Computed values

crystal & method & remark & barrier to splitting gaseous NH3 in r2SCAN [eV] \\
\hline
(100)-oriented inverse perovskite InNNd$_3$ surface & r2SCAN & on the Nd2N side of (100), with the saddle 0.14 eV below the gas & 0.00 \\